First-principles data

Calculations on MoAuAl (I4mm) with PBEsol yield a unit cell volume of 92.87 Å³ and a number of formula units Z of 2.